Q: What does DFT (PBEsol) give for CaCu₃GeO₁₂Si₃ (R3̄) (remark: another spin order may be lower)?
A: The net magnetisation is 3.0 μB per formula unit.

Task: estimate the DFT (r2SCAN) result for Se₄Sr₂Zr (Pbca).
Answer: net magnetisation 0.00 μB per formula unit

Task: estimate the DFT-LDA result for AgCoCu₅ (R3m) (remark: another spin order may be lower).
Answer: net magnetisation 1.46 μB per formula unit

Task: estimate the DFT (r2SCAN) result for B₅CK (Pm).
Answer: net magnetisation 0.00 μB per formula unit

Task: estimate the DFT (r2SCAN) result for sodium lutetium sulfide (NaLuS₂) (P3̄m1).
Answer: net magnetisation 0.00 μB per formula unit

Q: What does r2SCANh give for Hf₁₁N₁₆Pd (P2)?
A: The net magnetisation is 0.00 μB per formula unit.

Q: What does r2SCAN+rVV10 give for O₅Si₂Sn (I4₁/amd)?
A: The net magnetisation is 0.00 μB per formula unit.

Q: What does DFT (r2SCAN) give for caesium borohydride (CsBH₄) (F4̄3m)?
A: The net magnetisation is 0.00 μB per formula unit.